Simulation summary

When Rb2V3O8 in P4bm is calculated with r²SCAN+DMFT at 600 K with no U on the anions, the optical absorption edge of the insulator at α = 5 μm⁻¹ from dynamical mean-field theory is 1.9 eV, the DMFT solar absorptance of an insulating film 200 nm thick is 36 %, the α(633 nm) from DMFT is 5.2 per μm, the reflectance at a wavelength of 633 nm from dynamical mean-field theory is 12 % and the energy gap of the paramagnetic state in the DFT+DMFT calculation of optical properties is 1.2 eV.